1. AgCuSn2S4 (Fmm2): r²SCAN mean interband ε″ (800–2500 nm) 4.5
2. CsSmO₂ (P6₃/mmc): r²SCAN density of states effective mass for electrons 1.2 m_0, electron effective density of states (Nc) at 300 K 3.3e+19 cm^-3, splitting between the lowest and second-lowest conduction bands 0.42 eV, hole effective mass m_h* 2.6 m_0, density of states effective mass of holes 3.0 m_0, valence-band effective DOS at 300 K 1.3e+20 cm^-3
3. Na₂ZnSn₂S₆ (Fdd2): r²SCAN0 calculated min. direct gap 3.86 eV [measured: band gap 2.71 eV (orthorhombic)]
4. Mo₄SnPN₂ (P6̄m2), at the lattice parameters of Ti₄SnPN₂: r²SCAN+SOC calculated electronic band gap 0.00 eV
5. TiNbVW (F4̄3m): r²SCAN R(450 nm) 51 %, R(550 nm) 54 %, R(633 nm) 56 %, R(650 nm) 57 %
6. ordered Cd₀.₅Zn₀.₅S (Pna2₁), electrons in the conduction band: HSE06 + spin-orbit coupling thermoelectric power at 600 K and a carrier density of 1e+18 cm⁻³ -372 μV/K, thermoelectric power at 600 K and a carrier density of 1e+19 cm⁻³ -185 μV/K, thermoelectric power at 600 K and a carrier density of 1e+20 cm⁻³ -58 μV/K
7. BaCaCdS₃ (Cmcm): r²SCAN lowest zone-centre optic mode frequency (negative when imaginary) 38.45 cm⁻¹, average high-frequency dielectric constant 4.892, direction-averaged n(0) 2.212
8. PON (Cc): r²SCAN total magnetic moment per atom 0.00 μB per atom
9. Rb₃CrF₇ (P4/mbm), (110)-oriented surface, terminated by a half-occupied layer of Rb₂F₂, with Rb beneath, from the bulk band edges: HSE06 VBM depth below vacuum 7.19 eV
10. CoPd₆Pt (C2/m): r²SCAN EFG V_zz (Co) 1.90 ×10²¹ V/m², electric field gradient asymmetry η at the cobalt nucleus 0.47, size of the Co NMR quadrupolar coupling C_Q 19.3 MHz, highest nuclear quadrupole resonance frequency of cobalt 4.05 MHz
11. HfPt₂ (I4/mmm), (103)-oriented surface: r²SCAN specific surface energy 1.91 J/m2
12. V₂WRh₅ (Pbam): r²SCAN D(E_F) 0.66 per eV per atom
13. La₅PdAg₂ (Pbam): r²SCAN EFG V_zz (Pd) 19.4 ×10²¹ V/m², electric field gradient asymmetry η at the palladium nucleus 0.23, size of the Pd NMR quadrupolar coupling C_Q 309 MHz, highest nuclear quadrupole resonance frequency of palladium 91.8 MHz, EFG V_zz (Ag) 6.04 ×10²¹ V/m², electric field gradient asymmetry η at the silver nucleus 0.01
14. Ba6P3O (Cmc21): r²SCAN+rVV10 vibrational free energy at 50 K 22 meV atom⁻¹, vibrational free energy at 100 K 15 meV atom⁻¹, vibrational free energy at 200 K -13 meV atom⁻¹, vibrational free energy at 298 K -52 meV atom⁻¹, vibrational free energy at 600 K -216 meV atom⁻¹, vibrational free energy at 1000 K -493 meV atom⁻¹
15. Ti₃IrGa₂ (P4/mmm): r²SCAN Ga 4p orbital occupancy per atom 2.5, occupied Ga 4p band center relative to the Fermi level -3.33 eV
16. CrVS₄ (C2): r²SCAN+rVV10 E_above_hull 70 meV atom⁻¹, cohesive energy 4.41 eV atom⁻¹, mass per unit volume 3.46 g/cm³
17. LiMg₃(PO₄)(P₂O₇) (Pnma): r²SCAN average Bader volume per Li atom 3.2 Å3, average Bader volume per Mg atom 4.7 Å3, average Bader volume per P atom 2.7 Å3, average Bader volume per O atom 15.7 Å3
18. Ca₅(BO₃)₃F (Cm): r²SCAN E_above_hull 4 meV atom⁻¹, cohesive energy 6.31 eV atom⁻¹, mass per unit volume 2.91 g/cm³
19. Ni₂HfO₄ (P2/c): r²SCAN+U (remark: the magnetic order is undecided) total magnetic moment per atom 0.11 μB per atom
20. Fr₄Ag₃F₁₀ (I4/mmm): r²SCAN calculated E_gap with SO coupling 0.00 eV
21. NaCl-type GaN: PBEsol formation enthalpy -0.16 eV atom⁻¹ [measured: GaN (P63mc): formation enthalpy -37.7 kcal/mol, or -0.817 eV/atom (N2 equilibrium pressure)]
22. WNi₇ (Fm3̄m), ε_[111] = +2.4%, uniaxial: HSE06 calculated electronic band gap 0.00 eV
23. C-type Y₂O₃, yttrium-site hafnium adjacent to the oxygen self-interstitial: HSE06 association energy (isolated defects minus complex) for Hf_Y¹⁺ + Oᵢ¹⁺ -> (Hf_Y-Oᵢ)²⁺ -0.24 eV, association energy (isolated defects minus complex) for Hf_Y¹⁺ + Oᵢ⁰ -> (Hf_Y-Oᵢ)¹⁺ 0.14 eV, association energy (isolated defects minus complex) for Hf_Y¹⁺ + Oᵢ²⁻ -> (Hf_Y-Oᵢ)¹⁻ 0.55 eV, association energy (isolated defects minus complex) for Hf_Y⁰ + Oᵢ²⁻ -> (Hf_Y-Oᵢ)²⁻ 0.15 eV
24. CuV₂O₆ (P1̄): r²SCAN+U with the gap of HSE06, with independent particles extinction coefficient k of the film at 365 nm 0.02, 365 nm refractive index (RI) of the film 2.45
25. TiSnO₃ (P6₃22): HSE06 with spin-orbit coupling where it matters, averaged at 300 K, over all directions average effective mass of holes with the HSE06 hybrid functional 0.47 m_0
26. Nd₄B₄O₁₁F₂ (C2/c): r²SCAN second-order elastic constant C11 262 GPa, second-order elastic constant C12 94.0 GPa, second-order elastic constant C13 85.1 GPa, second-order elastic constant C22 258 GPa, second-order elastic constant C23 117 GPa, second-order elastic constant C33 255 GPa
27. CuPdSbS₃ (P2₁2₁2₁), interstitial hydrogen, at the chemical potential limit most favorable to the defect: r²SCAN with HSE06 band edges ΔE_f(q = +1) with the Fermi energy at the VBM 0.64 eV, ΔE_f(q = 0) with the Fermi energy at the VBM 1.82 eV, ΔE_f(q = -1) with the Fermi energy at the VBM 2.63 eV
28. Y₄Ti₃O₁₂ (P1̄): r²SCAN average Y Bader charge 2.25 e, average Ti Bader charge 2.29 e, average O Bader charge -1.32 e
29. LaTa₂Ni₉ (R3̄m): r²SCAN real part of the relative permittivity at 633 nm -12, imaginary part of the relative permittivity at 633 nm 30
30. MgGa₂Te₄ (P4̄2m): r²SCAN+rVV10 m_h* (ab plane) 0.62 m_0, m_h* (∥ c) 1.1 m_0
31. Bi₂WO₄(TeO₃)₂ (C2/c), tellurium-site vacancy, at the chemical potential limit most favorable to the defect: r²SCAN+rVV10 with HSE06 band edges (remark: further charges may be stable) ΔE_f(q = +2) with the Fermi energy at the VBM 3.17 eV, ΔE_f(q = +1) with the Fermi energy at the VBM 3.59 eV, ΔE_f(q = 0) with the Fermi energy at the VBM 4.79 eV, ΔE_f(q = -1) with the Fermi energy at the VBM 6.53 eV, ΔE_f(q = -2) with the Fermi energy at the VBM 8.39 eV, ΔE_f(q = -4) with the Fermi energy at the VBM 11.23 eV
32. RbTmO₂ (R3̄m), oxygen-site fluorine: HSE06 (remark: further charges may be stable; 4f levels left out) E(1+/0) - E_VBM 5.12 eV, E_CBM - E(1+/0) 0.04 eV